Calculated properties

Task: estimate the r2SCAN+U result for Mg(VO)2(PO4)2 in P21/c.
Answer: volume 11.3 Å³/atom